First-principles data

* Ba4O3 [P-43m], biaxially strained by +1.2% in the (111) plane: MACE-MPA-0 (machine-learned potential) lowest Γ-point phonon frequency excluding acoustic modes (imaginary reported as negative) 67.76 cm⁻¹
* ZnAl4As4S [R3m], biaxially strained by +0.8% in the (0001) plane: PBEsol lowest Γ-point phonon frequency excluding acoustic modes (imaginary reported as negative) 49.89 cm⁻¹
* NbRuNiAl [I-4m2], under 8 GPa pressure: HSE06 lowest Γ-point phonon frequency excluding acoustic modes (imaginary reported as negative) 169.1 cm⁻¹
* Hf2V3Pt [R-3m], +1.5% uniaxial strain along [0001], other dimensions held: PBEsol lowest Γ-point phonon frequency excluding acoustic modes (imaginary reported as negative) 105.3 cm⁻¹